Computed values

With strained cells' stresses (r²SCAN+rVV10), we obtain for Ge2SeS2 in Cc, no. 9 a longitudinal modulus M passed to AMSET of 22 GPa. With r²SCAN, we obtain for orthorhombic CaF2 a ΔE_hull of 35 meV/atom, an energy of cohesion of 5.49 eV per atom and a calculated density of 3.52 g/cm^3. Experiment gives CaF2 (Fm-3m) a cohesive energy of 1548 kJ/mol (298 K, enthalpy of atomization at 25 C). Experiment gives CaF2 (fluorite, Fm-3m) a density of 3.2 g/cm³ (colorless). Calculations on ZnMoTa2 in P4/mmm, no. 123 with SG4 (remark: doubtful) yield a Fermi velocity averaged over the Fermi surface of 3.858 10⁵ m/s. With HSE12s, we obtain for Os4O5 in Cmcm, no. 63 a calculated band gap E_g of 0.00 eV. With r²SCAN, we obtain for AuPt4La2Sb3 in P-4m2, no. 115 an unscreened intraband plasma energy of 3.64 eV, a minimum Drude plasma frequency over polarization directions of 2.14 eV, a ħω of the lowest plasmon of 12.39 eV, a solar absorptance of an opaque sample of 47 %, a visible transmittance T_vis at a film thickness of 10 nm of 27 % and a width of the hyperbolic region of 0.00 eV. With r²SCAN, we obtain for perovskite ScNdO3 (absolute temperature 300 K) a 100 × F_cubic/F_harmonic at classical thermal displacements of 14, a 4ph percentage of the scattering rate of heat-carrying modes of 11 and a percent of lattice heat conduction due to interband phonon tunneling of 8. With r²SCAN+rVV10, we obtain for RhNb2S6 in C2/m, no. 12 a plasma frequency of 2.38 eV, a √⟨v_F²⟩ of 4.38 ×10⁵ m/s, an electrical resistivity times electron MFP of 38.6 ×10⁻¹⁶ Ω m², a smallest principal plasma frequency of 0.38 eV, a maximum plasma frequency of 3.89 eV and a ρλ along the most favorable axis of 14.7 ×10⁻¹⁶ Ω m². Calculations on Nb3CrSe6 in P6_322, no. 182 with r²SCAN yield a mean Bader atomic volume of chromium of 11.0 Å3, a mean Bader atomic volume of niobium of 14.5 Å3 and a mean Bader atomic volume of selenium of 24.8 Å3. Calculations on C21H12OSe2 in P2/c, no. 13 with r²SCAN+rVV10 yield a conduction-band effective mass of 2.64 m0. With r²SCAN+rVV10 and r²SCAN, we obtain for SiTe in Cm, no. 8 a position of the strongest infrared absorption band of 263 cm⁻¹, a maximum IR mode intensity of 194 km/mol, a sum of IR intensities of 297 km/mol and a max. polar LO freq. of 491 cm⁻¹. Calculations on TiCu2Sb in P4/mmm, no. 123 with r²SCAN yield a K_0 of 129 GPa. With r²SCAN+SOC, we obtain for Pb on the Mg site in Al2GaZnMg in I4mm, no. 107 (1/5 substitution) a N(E) within ~0.4 eV of E_F of 0.226 states/eV per atom.